Calculated properties

## CrNi14Cu (P4/mmm), neutral Ni vacancy (site 2 of 5), 32-atom cell
GGA-PBEsol results
average outward breathing displacement of the defect's nearest neighbours: -0.024 Å
maximum host-atom displacement: 0.037 Å

## Ti2Al (P63/mmc, No. 194), neutral missing Ti atom (14-fold site), simulation box of 36 atoms
r²SCAN results
average outward breathing displacement of the defect's nearest neighbours: -0.011 Å
maximum host-atom displacement: 0.287 Å

## Ba5LaO6 (C2/m), neutral O vacancy (site 1 of 2), 36-atom cell
r²SCAN results
average outward breathing displacement of the defect's nearest neighbours: 0.087 Å
maximum host-atom displacement: 0.121 Å

## ordered BaZr0.5Ti0.5O3 (Fm-3m, No. 225), neutral Ba on the Ti site, simulation box of 40 atoms
r²SCAN results
average outward breathing displacement of the defect's nearest neighbours: 0.270 Å
maximum host-atom displacement: 1.661 Å

## BaSnZnSb2 (Cc, No. 9), neutral Sn on the Zn site, simulation box of 30 atoms
r²SCAN results
average outward breathing displacement of the defect's nearest neighbours: 0.204 Å
maximum host-atom displacement: 0.358 Å

## CoNi2AgAl4 (P4/mmm, No. 123), neutral Ni on the Ag site, simulation box of 32 atoms
r²SCAN results
average outward breathing displacement of the defect's nearest neighbours: -0.052 Å
maximum host-atom displacement: 0.088 Å

## La3Cu4Zn7 (C2/m), neutral Cu vacancy (9-fold site), 28-atom cell
r²SCAN results
average outward breathing displacement of the defect's nearest neighbours: 0.020 Å
maximum host-atom displacement: 0.187 Å